{"formula": "Pnma Sr₂Ge(100) grown on R-3m B(01-12)", "xc": "r2SCAN+rVV10", "work of interfacial separation [J m⁻²]": 2.01, "shortest interatomic distance across the interface [angstrom]": 2.21, "interface dipole Δ [eV]": -2.92}
{"formula": "Cu2CdGeS2Se2", "sg": "Fmm2", "case": "-3.6% biaxial strain in the (001) plane", "xc": "r²SCAN", "frequency of the lowest Γ-point optical mode (negative values denote imaginary frequencies) [cm^-1]": 51.42}
{"formula": "MnGaGe", "sg": "P4/nmm", "case": "without spin polarization", "xc": "PBEsol", "computed E_g [eV]": 0.0}
{"formula": "Sc₄CoRh₂Au", "sg": "R-3m", "xc": "r²SCAN", "Co-site V_zz [×10²¹ V/m²]": 0.63, "Co-site field-gradient asymmetry parameter": 0.00, "magnitude of the Co quadrupole coupling constant [MHz]": 6.44, "Co NQR frequency ν_NQR (highest line) [MHz]": 1.38, "Rh-site V_zz [×10²¹ V/m²]": 0.55, "Rh-site field-gradient asymmetry parameter": 0.00}
{"formula": "Fe₃Co₄Ge", "sg": "P4/mmm", "xc": "r²SCAN", "average energy of a set of vacancies [eV]": 1.33}
{"formula": "lanthanum magnesium titanate", "sg": "P2₁/c", "xc": "HSE06", "computed smallest valence-to-conduction band separation at the same k-point [eV]": 4.94, "computed E_g (with SOC) [eV]": 4.92}
{"formula": "monoclinic hafnia", "case": "La-on-Hf substitution", "xc": "PBE0", "remark": "the host may rearrange around La_Hf(+1)", "charge-state transition level (1+/0) referenced to the VBM [eV]": 0.73}
{"formula": "LiIn₂NpCl₆", "sg": "C2/m", "xc": "HSE06", "computed smallest valence-to-conduction band separation at the same k-point [eV]": 2.97}